Simulation summary

CdI2, sheet by DFT (PBEsol) -> in-plane ⟨Y2D⟩ 24.75 N/m
Al3BP4, two-dimensional (2D) nanosheet by DFT (PBEsol) -> in-plane ⟨Y2D⟩ 68.61 N/m